- NiSnSe3 in C2/m: r²SCAN+rVV10 unit cell volume (Z = 4) 503.2 Å³, volume per atom 25.16 Å³